formula & symmetry & case & theory & remark & result \\
\hline
ZrSe2 monolayer supported on Pt(111) & - & - & r²SCAN+rVV10 & the sheet didn't stay whole & work of adhesion W_adh for rigid separation 1.37 J/m2; interlayer distance 2.41 angstrom; contact work function 5.83 eV; vacuum-level shift ΔE_vac upon sheet adsorption -0.710 eV \\
WSe2 monolayer supported on W(110) & - & - & r²SCAN+rVV10 & - & work of adhesion W_adh for rigid separation 1.206 J/m2; interlayer distance 2.559 angstrom; contact work function 4.955 eV; vacuum-level shift ΔE_vac upon sheet adsorption -0.779 eV \\
kotoite (trimagnesium diborate) & - & Vac_O, 8h site at (0.2, 0.7, 0.36) & DFT-HSE06 & - & charge-state transition level (+2/0) referenced to the VBM 3.84 eV; charge-state transition level (+2/0) under the CBM 3.42 eV; charge-state transition level (0/-1) referenced to the VBM 6.26 eV; charge-state transition level (0/-1) under the CBM 1.00 eV; charge-state transition level (-1/-2) referenced to the VBM 6.36 eV; charge-state transition level (-1/-2) under the CBM 0.91 eV \\
hexagonal HfTa2GeC2 & No. 194 & (10-12) face & DFT-r2SCAN & - & E_surf 2.2 J/m2 \\